Simulation summary

Formula & Symmetry & Theory & Result \\
\hline
2H-elemental silicon & - & r2SCAN meta-GGA & 1/α at 30.4 nm (TDDFT) 250.5 nm; 1/α at 58.4 nm (TDDFT) 92.5 nm; reflectance at a wavelength of 30.4 nm from time-dependent density functional theory 0.17 %; reflectance at a wavelength of 58.4 nm from time-dependent density functional theory 5.6 % \\
AlCr₄Se₈ & F4̄3m & r2SCAN meta-GGA & 1/α at 30.4 nm (TDDFT) 155.9 nm; 1/α at 58.4 nm (TDDFT) 18.4 nm; reflectance at a wavelength of 30.4 nm from time-dependent density functional theory 0.13 %; reflectance at a wavelength of 58.4 nm from time-dependent density functional theory 9.2 %; attenuation length at λ = 30.4 nm normalized to its value at λ = 58.4 nm 8.5 \\